First-principles data

RPBE gives rhombohedral Zn2In2S5 (R3m) a formation energy of -0.56 eV/atom.
GGA-PBEsol predicts that rhombohedral TaV2C2 (R-3m) has a density of states within about 0.2 eV of the Fermi level of 0.521 states/eV per atom.
r²SCAN+U shifted to the HSE06 gap predicts that trigonal MnPdTeO6 (P-31c) has a refractive index at long wavelengths of 2.46, an electronic permittivity of 6.05, a refractive index at 589 nm of 2.79, a birefringence at long wavelengths of 0.247, a birefringence at 589 nm of 0.310 and an onset of direct absorption at 1 per μm of 2.49 eV.
HSE predicts that an oxygen-on-nitrogen antisite in orthorhombic Sn2O(CN2) (Pccn) has a transition level above valence band (+1/-1) of 1.51 eV and a transition level below conduction band (+1/-1) of 0.48 eV.
r²SCAN+U predicts that rhombohedral CoGeF6 (R-3) (at 300 K) has a lattice thermal conductivity within one 100 nm grain (a) of 4.4 W/(m K), a lattice thermal conductivity within one 100 nm grain (b) of 4.4 W/(m K) and a lattice thermal conductivity within one 100 nm grain (c) of 5.7 W/(m K).
r²SCAN predicts that orthorhombic HfPd2Ga2 (Pmmn) has a nearest neighbours (Pd–Ga) of 2.52 Å and a nearest neighbours (Hf–Pd) of 2.90 Å.
r²SCAN gives monoclinic Au4SnSb (C2/m) a mean Bader basin volume (Au) of 21.9 Å³, a mean Bader basin volume (Sn) of 19.0 Å³ and a mean Bader basin volume (Sb) of 20.2 Å³.
r²SCAN predicts that MnFe2B4 (Immm) has an electrons per atom (filled shells, Mn 3d) of 5.7, a band centre from the Fermi level (filled shells, Mn 3d) of -3.13 eV, an electrons per atom (filled shells, Fe 3d) of 6.7, a band centre from the Fermi level (filled shells, Fe 3d) of -3.10 eV, an electrons per atom (filled shells, B 2p) of 2.7 and a band centre from the Fermi level (filled shells, B 2p) of -5.97 eV.
SevenNet-l3i5 (machine-learned potential) predicts that rhombohedral SrIrZn2 (R3m) (-4.5% biaxial strain in the (0001) plane, other dimensions held) has a lowest optical phonon at the zone centre (negative if imaginary) of 81.07 cm⁻¹.
r²SCAN predicts that orthorhombic Cu2SiSe3 (Cmc21) has a refractive indices for light polarised (along a) of 3.049, a refractive indices for light polarised (along b) of 3.025 and a refractive indices for light polarised (along c) of 3.239.
r²SCAN gives Zr4FePt (P4/mcc) a net magnetic moment of 0.27 μB/atom.
r²SCAN and r²SCAN+rVV10 predicts that monoclinic SbAsO4 (P21/m) has an electronic permittivity of 3.91, an ionic permittivity of 12.6, a refractive index of 1.98, a birefringence of 0.253, a reflectance below the gap of 0.108 and an electronic polarisability of 10.3 Å³ per formula unit.
r²SCAN+rVV10 and r²SCAN predicts that orthorhombic Sr3In2P4 (Pnnm) has a strongest Raman line of 309 cm-1, a strongest Raman line percent of area of 20, a strongest Raman line efficiency of 1200 ×10⁻⁹ per cm per sr, a total Raman efficiency of 6200 ×10⁻⁹ per cm per sr and a mean electronic permittivity of 8.45.
r²SCAN predicts that monoclinic BaMnSi2S6 (C2/c) has a shear modulus of 26.8 GPa, a Young's modulus of 68.2 GPa, a Poisson ratio of 0.27, a density of 3.23 g/cm³, a hydrostatic bulk modulus of 49.7 GPa and a universal anisotropy index of 0.07.
r²SCAN gives trigonal TiTaFe4 (P-3m1) an elastic constant (C11) of 307 GPa, an elastic constant (C12) of 106 GPa, an elastic constant (C13) of 85.9 GPa, an elastic constant (C33) of 313 GPa, an elastic constant (C44) of 75.5 GPa and an elastic constant (C14) of -1.9 GPa.
r²SCAN+rVV10 predicts that Mg8Cd16Zn7MoSe32 (C2) (remark: the magnetic order is undecided) has a net magnetic moment of 0.06 μB/atom.
HSE gives a zinc atom occupying an aluminum site in Al–Hf–O glass (25 at.% Al, 12.5 at.% Hf and 62.5 at.% O) (remark: this method missed its lab check; a learned potential made the glass) a standard deviation over sites of the vertical level above valence band (charge 0 to -1) of 0.21 eV.
r²SCAN predicts that monoclinic Mg3Au4Zn2 (C2/m) has a states at Fermi level with spin-orbit coupling of 0.27 per eV per atom.
r²SCAN+rVV10 gives trigonal BiTeBr (P3m1) a hole mass (in the ab plane) of 0.93 m_e and a hole mass (along c) of 0.73 m_e.
r²SCAN+rVV10 predicts that orthorhombic GdSBr (Pmmn) has an exfoliation energy of 13.3 meV/Å² and an exfoliation energy without the dispersion term of 2 meV/Å².
r²SCAN gives tetragonal TiSnO4 (I41md) a largest shear thickness coupling k2 of 0.2 %, a largest clamped film e31f of 0.55 C/m² and a largest harvesting figure of 0.3 GPa.
r²SCAN+SOC predicts that BaMn(BO3)2 (R-3) has a magnetic anisotropy constant of -0.026 MJ/m³ and a magnetic anisotropy energy of -0.019 meV per magnetic atom.
r²SCAN+rVV10 shifted to the HSE06 gap predicts that tetragonal Tl5Hg2I4Br5 (I4/mcm) has a refractive index at long wavelengths of 2.35, an electronic permittivity of 5.52, a refractive index at 589 nm of 2.53, a birefringence at long wavelengths of 0.023, a birefringence at 589 nm of 0.040 and a Abbe number of 8.4.
r²SCAN predicts that the (010) surface of MgBe2S3 (Cc) (ending in MgBeS over S, from the bulk band edges) has a surface electron affinity of 2.68 eV.